Cr7Ge in Pm-3, No. 200; MACE-MPA-0 (machine-learned potential); unit cell volume: 94.83 Å³; number of atoms in the cell: 8
Cu2BaO2 in I41/amd, No. 141; DFT-PBEsol; unit-cell volume: 322.1 Å³; number of formula units Z: 4